At the DFT (r2SCAN) level, RbTiNbO5 [Pnma] shows a main component V_zz of the EFG tensor at Rb of 2.19 ×10²¹ V/m², an EFG asymmetry parameter η at the Rb site of 0.72, a magnitude of e²qQ/h at the Rb site of 7.06 MHz, a highest ν_NQR(Rb) of 3.82 MHz, a main component V_zz of the EFG tensor at Ti of -0.93 ×10²¹ V/m² and an EFG asymmetry parameter η at the Ti site of 0.95.
At the DFT (r2SCAN) level, monoclinic Ir3YBa4O12 [C2/m] shows a main component V_zz of the EFG tensor at Y of 0.98 ×10²¹ V/m² and an EFG asymmetry parameter η at the Y site of 0.14.
At the r2SCAN+U level, Na3LiNiSeO6 [C2] shows a main component V_zz of the EFG tensor at Li of 0.099 ×10²¹ V/m², an EFG asymmetry parameter η at the Li site of 0.01, a magnitude of e²qQ/h at the Li site of 0.096 MHz, a highest ν_NQR(Li) of 0.048 MHz, a main component V_zz of the EFG tensor at Ni of 0.67 ×10²¹ V/m² and an EFG asymmetry parameter η at the Ni site of 0.35.
According to DFT (r2SCAN), tetragonal Ir6CoFe [P4/mmm] has a main component V_zz of the EFG tensor at Fe of -0.69 ×10²¹ V/m², an EFG asymmetry parameter η at the Fe site of 0.00, a main component V_zz of the EFG tensor at Co of -1.98 ×10²¹ V/m², an EFG asymmetry parameter η at the Co site of 0.00, a magnitude of e²qQ/h at the Co site of 20.1 MHz and a highest ν_NQR(Co) of 4.31 MHz.
At the DFT (r2SCAN) level, monoclinic AuSrLiS2 [P2/c] shows a main component V_zz of the EFG tensor at Li of -0.111 ×10²¹ V/m², an EFG asymmetry parameter η at the Li site of 0.35, a magnitude of e²qQ/h at the Li site of 0.108 MHz, a highest ν_NQR(Li) of 0.055 MHz, a main component V_zz of the EFG tensor at Sr of 2.77 ×10²¹ V/m² and an EFG asymmetry parameter η at the Sr site of 0.37.
According to r2SCAN+rVV10, Cs2KNp3S8 [R3m] has a main component V_zz of the EFG tensor at K of -1.00 ×10²¹ V/m², an EFG asymmetry parameter η at the K site of 0.18, a magnitude of e²qQ/h at the K site of 1.46 MHz and a highest ν_NQR(K) of 0.734 MHz.
At the r2SCAN+rVV10 level, monoclinic WTa2SeS5 [Cm] shows a main component V_zz of the EFG tensor at Ta of -14.8 ×10²¹ V/m², an EFG asymmetry parameter η at the Ta site of 0.26, a magnitude of e²qQ/h at the Ta site of 1136 MHz, a highest ν_NQR(Ta) of 242 MHz, a main component V_zz of the EFG tensor at W of -17.1 ×10²¹ V/m² and an EFG asymmetry parameter η at the W site of 0.01.
According to DFT (r2SCAN), Ti3C [Immm] has a main component V_zz of the EFG tensor at C of 0.36 ×10²¹ V/m² and an EFG asymmetry parameter η at the C site of 0.75.
At the DFT (r2SCAN) level, rhombohedral Al12AgMg16 [R3m] shows a main component V_zz of the EFG tensor at Ag of 2.84 ×10²¹ V/m² and an EFG asymmetry parameter η at the Ag site of 0.00.
At the DFT (r2SCAN) level, orthorhombic CrNbB [Pnma] shows a main component V_zz of the EFG tensor at Nb of 1.87 ×10²¹ V/m², an EFG asymmetry parameter η at the Nb site of 0.63, a magnitude of e²qQ/h at the Nb site of 14.4 MHz, a highest ν_NQR(Nb) of 2.33 MHz, a main component V_zz of the EFG tensor at Cr of 2.97 ×10²¹ V/m² and an EFG asymmetry parameter η at the Cr site of 0.35.
According to DFT (r2SCAN), tetragonal GaInCu2Pd2Ti2 [P-4m2] has a main component V_zz of the EFG tensor at Ga of 1.41 ×10²¹ V/m², an EFG asymmetry parameter η at the Ga site of 0.00, a magnitude of e²qQ/h at the Ga site of 5.83 MHz and a highest ν_NQR(Ga) of 2.92 MHz.
At the DFT (r2SCAN) level, orthorhombic CuRh2Zr3 [Cmmm] shows a main component V_zz of the EFG tensor at Rh of -2.31 ×10²¹ V/m², an EFG asymmetry parameter η at the Rh site of 0.88, a main component V_zz of the EFG tensor at Cu of -2.60 ×10²¹ V/m², an EFG asymmetry parameter η at the Cu site of 0.03, a magnitude of e²qQ/h at the Cu site of 13.8 MHz and a highest ν_NQR(Cu) of 6.92 MHz.